compound, symmetry, system, theory, remark, magnetization M [μB per atom], lab value
PdRh2Si3, P21/c, -, r2SCAN meta-GGA, -, 0.00, -
CHfLuN, P4/mmm, -, r2SCAN meta-GGA, -, 0.00, -
Ba2GeO18Si7, P1, -, r2SCAN meta-GGA, -, 0.00, -
Ba2O9V3, P21, "(001) biaxial strain, ε = -0.5%", r2SCAN+rVV10, -, 0.07, -
Pr2Sn4Zn, Pnma, -, r2SCAN meta-GGA, 4f moments left out, 0.00, -
LaPtIn, P-62m, -, DFT (PBEsol), -, 0.00, -
Cr3Li2O8W, Cc, -, r2SCAN+U, -, 0.29, -
CuIr2Mg8Mn, P422, -, vdW-DF-cx, not the ground state, 0.36, -
RbLiGaF6, Imma, -, r2SCAN meta-GGA, -, 0.11, -
AgBr6GdNa2, C2, -, r2SCAN+rVV10, -, 0.70, -
Ba2O6SbYb, Fm-3m, -, r2SCAN meta-GGA, -, 0.10, -
N2UV, Pnma, -, r2SCAN meta-GGA, -, 0.00, -
CrFe2Rh, I4/mmm, -, r2SCAN meta-GGA, doubtful, 0.71, -
BiCuSe2, Pnma, -, HSE06+D3, -, 0.00, -
NiSO4·H2O, C2/c, -, BLYP, in its own antiferromagnetic order, 0.00, -
C3Cu2TaZr2, I4/mmm, -, r2SCAN meta-GGA, -, 0.00, -
O4Tl2W, Fddd, -, r2SCAN+rVV10, -, 0.00, -
C2IrN7Sr6, P21212, -, r2SCAN meta-GGA, -, 0.00, -
FeNi4, I4/m, -, r2SCAN meta-GGA, -, 1.16, "Ni0.8Fe0.2 (alloy, Fm-3m): saturation moment per atom = 1 μB"
Eu2SiTe2S2, P21/m, -, r2SCAN+rVV10, -, 2.00, -
In2S5Zn2, P3m1, -, r2SCAN+rVV10, -, 0.00, -
Ra2CaOsO6, Fm-3m, -, r2SCAN meta-GGA, -, 0.00, -
Fe3Nb4, P6/mmm, -, r2SCAN meta-GGA, -, 0.77, -
O2Pu2S, P-3m1, "ε = +2.4% along [0001], all other strain components zero", HSE12s, -, 2.00, -